Simulation summary

Compound  Space group  System  Method  Cu solution enthalpy [eV]  Enthalpy of solution of Cu at saturation [eV]  Cu solute misfit volume ΔV [Å³]
Re3B4  P63/mmc  dilute Cu solute  r2SCAN  1.79  1.79  -0.3